DFT results

When beta-MnB is calculated with LDA, the magnetic moment per formula unit is 1.69 μB.

When Pb2MnCdO4 (P4/mmm) is calculated with PBE, the magnetic moment is 0.00 μB/formula unit.

We ran HSE03 on Mn3FeAl4 (No. 123) (remark: doubtful: it relaxed to a cell whose proportions differ from the given one's by over 8%) and found that its total magnetic moment is 13.45 μB per formula unit.

We ran r²SCAN on Cu37Ga9Si6 (R3m) and found that its magnetic moment per formula unit is 0.00 μB.

When Cs2AuBi (Cmme) is calculated with r2SCAN+rVV10, the total magnetic moment is 0.00 μB/formula unit.

When Mg2Ni2GeSi (No. 129) is calculated with r²SCAN, the net moment per formula unit is 0.00 μB.

When Ge2AsS2 (C2/m) is calculated with vdW-DF-cx, the net magnetic moment is 0.00 μB per formula unit.

When KTl2Cu2F7 (No. 139) is calculated with r2SCAN+U, the total magnetic moment is 0.00 μB/formula unit.

When Ti2Mo6Al (No. 164) is calculated with r²SCAN, the total magnetic moment is 0.00 μB/formula unit.

We ran r²SCAN on PdH (No. 225) and found that its magnetic moment is 0.00 μB/formula unit.

When FeV3O8 (No. 8) is calculated with r2SCAN+U, the net magnetic moment per formula unit is 0.00 μB.

We ran r2SCAN+rVV10 on Ba3Bi2O6 (No. 139) and found that its magnetic moment is 0.00 μB per formula unit.

When AgSn2P2 (No. 166) is calculated with r²SCAN, the magnetic moment is 0.00 μB/formula unit.

When RbGdS2 (No. 194) is calculated with HLE17 (remark: another spin order may be lower), the net moment is 7.0 μB per formula unit.

We ran r2SCAN+rVV10 on Cu3PdTe2I3 (P3m1) and found that its net moment per formula unit is 0.00 μB.

When CrMn2Cu (No. 225) is calculated with r²SCAN (remark: another spin order may be lower), the total magnetic moment per formula unit is 11.77 μB.